Calculated properties

Task: estimate the HSE06 result for 2H-CuCoO2.
Answer: bulk modulus in HSE06 203 GPa, shear modulus in HSE06 79 GPa and Young's modulus in HSE06 210 GPa